DFT results

According to r²SCAN, SrNdGaO4 (I4mm, tetragonal) has a volume of the conventional unit cell (14 atoms) of 181.9 Å³. At the vdW-DF-cx level, rock-salt cadmium monoxide shows a unit-cell volume (8 atoms) of 104.8 Å³ and a volume per atom of 13.10 Å³. At the GFN1-xTB (tight binding) level, SnSi2 (I4/mmm, tetragonal) shows a cell volume V of 100.4 Å³, a number of atoms in the cell of 6 and a volume per atom of 16.74 Å³. According to GGA-PBEsol, KInO2 (R-3m, rhombohedral) has a unit cell volume (hexagonal axes, Z = 3) of 173.4 Å³.